First-principles data

KRuO₃ (Pm3̄m, cubic) / r²SCAN / largest atomic moment: 1.22 μB / magnetisation: 0.00 T / lead of parallel spins over the best other order: -209 meV per magnetic atom
Na2MnO3 (C2/m) / r2SCAN+U / largest atomic moment: 2.68 μB / magnetisation: 0.00 T / lead of parallel spins over the best other order: -10 meV per magnetic atom
CePt₃B (P4mm, tetragonal) / r²SCAN (remark: the magnetic order is undecided) / largest atomic moment: 0.86 μB / magnetisation: 0.13 T / size of the spin polarisation at Fermi level: 65 % / lead of parallel spins over the best other order: 1 meV per magnetic atom
CoThCl₆ (P2₁/c, monoclinic) / r2SCAN+U+rVV10 / largest atomic moment: 2.59 μB / magnetisation: 0.00 T / lead of parallel spins over the best other order: -10 meV per magnetic atom
Ba₂MnTaO₆ (I4/mmm, tetragonal) / r2SCAN+U / largest atomic moment: 3.33 μB / magnetisation: 0.00 T / lead of parallel spins over the best other order: -7.8 meV per magnetic atom
Cs₂MnSn₃O₈ (R3m, rhombohedral) / HSE / largest atomic moment: 4.19 μB / magnetisation: 0.00 T / lead of parallel spins over the best other order: -2 meV per magnetic atom
BaMnNb₄O₈ (P4/m, tetragonal) / r²SCAN (remark: the magnetic order is undecided) / largest atomic moment: 2.77 μB / magnetisation: 0.00 T / size of the spin polarisation at Fermi level: 0.00 %
CuCd₃O₄ (C2/m, monoclinic) / r2SCAN+U / largest atomic moment: 0.66 μB / magnetisation: 0.00 T / lead of parallel spins over the best other order: -7 meV per magnetic atom